First-principles data

At the r2SCAN meta-GGA level, rhombohedral Ti2Co3Ni [R-3m] shows an energy of formation of -0.3 eV/atom.

According to r2SCAN meta-GGA, tetragonal Sr2NiPt4Sb3 [P-4m2] has an energy of formation of -0.7 eV/atom.

According to DFT-LDA, GaBP2 [R3m] has an energy of formation of -0.1 eV/atom.

At the r2SCAN meta-GGA level, orthorhombic ScInO3 [Pmn21] shows an energy of formation of -2.6 eV/atom.

At the r2SCAN meta-GGA level, YMo2N3 [P21/c] shows an energy of formation of -1.1 eV/atom.

According to r2SCAN meta-GGA, trigonal Ti3Ta5C4 [P3m1] (spin-paired calculation) has an energy of formation of -0.7 eV/atom.

According to r²SCAN+rVV10, monoclinic Sn3Ge2Pb7 [Cm] (remark: doubtful: it includes the strain energy of another functional's geometry) has an energy of formation of 0.2 eV/atom.

According to r2SCAN meta-GGA, orthorhombic MnFe2Ga3 [Cmmm] has an energy of formation of -0.2 eV/atom.

At the r²SCAN+U level, orthorhombic manganese(III) oxide (Mn2O3) [Pbca] shows an energy of formation of -2.0 eV/atom. In the lab, it shows a formation enthalpy of -958 kJ/mol (orthorhombic).

According to r2SCAN meta-GGA, SrFeRhAs2 [I-4m2] has an energy of formation of -0.7 eV/atom.

At the r2SCAN meta-GGA level, monoclinic Mg2Ag4Zn3 [C2/m] shows an energy of formation of -0.1 eV/atom.

According to LAK, tetragonal Sc2TiNbGe2 [P-4m2] has an energy of formation of -0.7 eV/atom.

At the MACE-MPA-0 (machine-learned potential) level, orthorhombic RhNiAgRu3 [Amm2] shows an energy of formation of 0.5 eV/atom.

According to r2SCAN meta-GGA, orthorhombic La2CuGe6 [Amm2] has an energy of formation of -0.5 eV/atom.

According to PET-OMat-S (machine-learned potential), hexagonal CoPd5 [P-62m] has an energy of formation of 0.0 eV/atom.

At the r2SCAN meta-GGA level, tetragonal TiNbCu [P4/nmm] shows an energy of formation of -0.1 eV/atom.